Formula	Space group	Functional	Result
BaNiIrO6	P312	r2SCAN+U	O c-axis RMS displacement at 298 K 0.104 Å; square root of the mean-square displacement (MSD) of O along an axis normal to c at 298 K 0.093 Å
BaBiGaO4	P21/m	r²SCAN	rms displacement of Ga along the a axis at 298 K 0.100 Å; rms displacement u_rms of Ga along [010] at T = 298 K 0.107 Å; Ga c-axis RMS displacement at 298 K 0.108 Å; rms displacement of O along the a axis at 298 K 0.138 Å; rms displacement u_rms of O along [010] at T = 298 K 0.156 Å; O c-axis RMS displacement at 298 K 0.148 Å